At the r²SCAN+U level, Cu5Zn6V6O26 (P-1, #2) (remark: with a line 91% as strong at 787 cm⁻¹) shows a frequency of the strongest infrared line of 703 cm⁻¹.